Simulation summary

r2SCAN meta-GGA gives a-Si0.45Y0.39Al0.08Sc0.08Ox (remark: a learned potential made the glass) a per-atom formation energy of -3.350 eV per atom.
r2SCAN meta-GGA predicts that Ba2AgO3 [Immm] has a lowest q = 0 optical phonon frequency ν_opt (minus sign if imaginary) of 83.61 cm⁻¹.
HSE06 with spin–orbit coupling gives holes in Pt2NiGe [Fmmm] a thermopower at 900 K for a doping level of 1e+18 cm⁻³ of 22 μV/K, a thermopower at 900 K for a doping level of 1e+19 cm⁻³ of 22 μV/K, a thermopower at 900 K for a doping level of 1e+20 cm⁻³ of 26 μV/K and a thermopower at 900 K for a doping level of 1e+21 cm⁻³ of 52 μV/K.
r2SCAN meta-GGA gives Ba4SrAu5 [P4/mmm] a N(EF) including spin-orbit coupling of 0.75 per eV per atom.
r2SCAN meta-GGA gives Ga6Sc [No. 125] a free-carrier plasma frequency of 4.64 eV, an rms Fermi velocity ⟨v_F²⟩^(1/2) of 9.05 ×10⁵ m/s, a ρ0 × λ of 22.2 ×10⁻¹⁶ Ω m², a min. plasma freq. of 3.42 eV, a largest intraband plasma frequency of 5.14 eV and a resistivity × MFP along the best axis of 18.6 ×10⁻¹⁶ Ω m².
HSE06 hybrid DFT gives a substitutional tungsten impurity at the aluminum site in amorphous aluminum-silicon-oxygen (25 at.% Al, 12.5 at.% Si and 62.5 at.% O) (average over sites) (remark: this method missed its lab check; a learned potential made the glass; HSE06 spreads holes too much in silica) an Et − EV, vertical transition 0 → +1 of 1.82 eV, a vertical trap depth below the conduction band edge for q = 0 → +1 of 3.92 eV, an Et − EV, vertical transition -1 → 0 of 2.97 eV and a vertical trap depth below the conduction band edge for q = -1 → 0 of 2.77 eV.
r2SCAN meta-GGA predicts that Zn3Ta2Ti4C3 [No. 15] has a resistivity × MFP, worst axis of 40.5 ×10⁻¹⁶ Ω m².
r2SCAN shifted to the HSE06 gap gives Sc4CuYS8 [No. 160] a long-wavelength refractive index of 2.54, a clamped-ion dielectric permittivity ε(∞) of 6.47, a n(589 nm) of 2.85, a Δn (long-wavelength limit) of 0.001, a birefringence (λ = 589 nm) of 0.010 and an optical absorption edge at 1 μm⁻¹ (direct transitions only) of 2.18 eV.